First-principles data

formula, symmetry, functional, remark, result
CdTe (110) on top of CuGaSe2 (110), -, r2SCAN+rVV10, -, work of separation per unit area 0.291 J/m2; shortest interatomic distance across the interface 2.69 Å; interface dipole -0.425 eV
Cu2CdSnTeSe3, #8, r2SCAN + spin-orbit coupling, "The undoped crystal's own electrons and holes change the coefficient by 10 μV/K or more up to 10¹⁹ per cm³ at 300 K, up to 10²⁰ at 600 K and up to 10²⁰ at 900 K, and the second set's often at heavier doping and lower temperature too. Those values, of which some even have their sign reversed, hang on the gap, and on giving electrons and holes the same relaxation time. r2SCAN usually makes a gap too narrow. HSE06 gives these bands a gap of 0.53 eV", number density of carriers of each sign without doping at 300 K 1.1e+18 per cm³; number density of carriers of each sign without doping at 600 K 6.1e+18 per cm³; number density of carriers of each sign without doping at 900 K 2e+19 per cm³